Calculated properties

- IrMoO6Ru [P-3m1], under 2 GPa pressure: r²SCAN calculated band gap 0.00 eV
- Ca2O8Sn3 [C2/m], under 15 GPa pressure: SOGGA11-X calculated band gap 6.88 eV
- Al2Hf3Nb [C2/m]: r²SCAN calculated band gap 0.00 eV
- AsErOZn [P4/nmm]: HSE06 (remark: 4f levels left out) calculated band gap 1.74 eV